First-principles data

Ra2Tl2O5 in Cc by r2SCAN meta-GGA -> magnetic moment per formula unit 0.00 μB
MgBeS2 in I-42d by HSEsol -> magnetic moment per formula unit 0.00 μB
FeCuSmBaO5 in P4mm by r2SCAN meta-GGA (remark: 4f moments left out) -> magnetic moment per formula unit 0.00 μB
PbAg3Li3Br8 in R3m by r2SCAN+rVV10 -> magnetic moment per formula unit 0.00 μB
Mn3Nb6O11 in P-3m1 by r2SCAN meta-GGA (remark: the magnetic order is undecided) -> magnetic moment per formula unit 5.0 μB
Pt2SbTe3 in P-1 by r2SCAN meta-GGA -> magnetic moment per formula unit 0.00 μB
NbTa2Zr6C2N7 in P63mc by r2SCAN meta-GGA -> magnetic moment per formula unit 0.00 μB
Au3PdMo7V in P2/m by r2SCAN meta-GGA -> magnetic moment per formula unit 0.00 μB
GaInO3 II by r2SCAN meta-GGA -> magnetic moment per formula unit 0.00 μB
WCrO2 in P-6 by DFT (PBE) (remark: another spin order may be lower) -> magnetic moment per formula unit 3.07 μB
Cr3NbBe8 in P3m1 by DFT (PBE) -> magnetic moment per formula unit 0.00 μB
VCrTe3 in R-3 by LAK (remark: another spin order may be lower) -> magnetic moment per formula unit 5.08 μB
NiCuLiF5 in C2/c by r2SCAN+U -> magnetic moment per formula unit 0.00 μB
CuCa2Ge in Amm2 by r2SCAN meta-GGA -> magnetic moment per formula unit 0.00 μB
ScTiN2 in R-3m by r2SCAN meta-GGA -> magnetic moment per formula unit 0.00 μB
cobalt monosilicide in Pnma by rMS-RPBEl -> magnetic moment per formula unit 0.42 μB
Al7Au3Gd in R-3c by r2SCAN meta-GGA (remark: other calculations of this phase find no net moment) -> magnetic moment per formula unit 7.05 μB
Ta2Ba3RaO9 in P-3m1 by HSE06 hybrid DFT -> magnetic moment per formula unit 0.00 μB
Cr4AlZnS8 in F-43m by r2SCAN meta-GGA -> magnetic moment per formula unit 12.63 μB
boron monoselenide in P63mc by HSE06+D3 -> magnetic moment per formula unit 0.00 μB
CsHICl in P4/mbm by r2SCAN+rVV10 -> magnetic moment per formula unit 0.00 μB
Mn2Ti Laves phase by PBE+D3 -> magnetic moment per formula unit 0.00 μB
SrRh2O4 in Fd-3m by r2SCAN meta-GGA -> magnetic moment per formula unit 0.00 μB
CAsOF7 in P21/c by rev-vdW-DF2 -> magnetic moment per formula unit 0.00 μB